{"compound": "NaCaBS3", "space_group": "P-6", "method": "r2SCAN+rVV10", "volume of the unit cell (6 atoms) [Å³]": 124.1, "volume per atom [Å³]": 20.69}
{"compound": "trigonal In₄Al₂N₅As", "space_group": "No. 156", "method": "GGA-PBEsol", "volume of the unit cell [Å³]": 186.9, "number of formula units Z": 1}